{"formula": "KLaSiSe2S2", "sg": "No. 4", "xc": "mBJ", "hole effective mass m_h* harmonically averaged over directions [m_0]": 1.861}
{"formula": "AgAl2O3Cl", "sg": "No. 8", "xc": "DFT-PBEsol", "remark": "doubtful", "hole effective mass m_h* harmonically averaged over directions [m_0]": 1.555}
{"formula": "Cs3SO4F", "sg": "No. 140", "xc": "DFT-r2SCAN", "remark": "doubtful", "hole effective mass m_h* harmonically averaged over directions [m_0]": 5.097}
{"formula": "Ta4Rh5P5", "sg": "No. 82", "case": "under 4 GPa", "xc": "DFT-PBEsol", "remark": "doubtful", "hole effective mass m_h* harmonically averaged over directions [m_0]": 1.755}
{"formula": "RaAuSF", "sg": "P4/nmm", "xc": "SCAN", "hole effective mass m_h* harmonically averaged over directions [m_0]": 0.654}
{"formula": "TlGeSbCl6", "sg": "P312", "xc": "DFT-r2SCAN", "hole effective mass m_h* harmonically averaged over directions [m_0]": 0.722}
{"formula": "MgPbHg2S4", "sg": "No. 8", "xc": "DFT (LDA)", "remark": "doubtful: the gap is so narrow that the bands may be inverted", "hole effective mass m_h* harmonically averaged over directions [m_0]": 0.828}
{"formula": "Rb2NaRhI4Br2", "sg": "C2/m", "xc": "optB88-vdW", "remark": "doubtful", "hole effective mass m_h* harmonically averaged over directions [m_0]": 2.194}
{"formula": "Mg2SiO4", "sg": "No. 164", "case": "(0001) plane strained biaxially by -2.4%", "xc": "DFT-r2SCAN", "hole effective mass m_h* harmonically averaged over directions [m_0]": 3.586, "strain-induced change in total energy [meV/atom]": 10.50, "direction-averaged in-plane stress σ_ip (positive for tension) [GPa]": -6.776}
{"formula": "LaBiO2Se", "sg": "No. 11", "xc": "LDA (VWN)", "remark": "doubtful", "hole effective mass m_h* harmonically averaged over directions [m_0]": 0.923}
{"formula": "Mg5SSe4", "sg": "No. 71", "xc": "DFT-r2SCAN", "hole effective mass m_h* harmonically averaged over directions [m_0]": 0.599, "Hill shear modulus [GPa]": 48.72, "VRH Young's modulus [GPa]": 118.5, "VRH Poisson's ratio": 0.216, "longitudinal wave velocity of the polycrystalline aggregate [km/s]": 5.844}
{"formula": "Li3TlI4", "sg": "No. 65", "xc": "DFT-PBEsol", "hole effective mass m_h* harmonically averaged over directions [m_0]": 0.684, "highest zone-center phonon frequency of the computed cell [1/cm]": 255.6}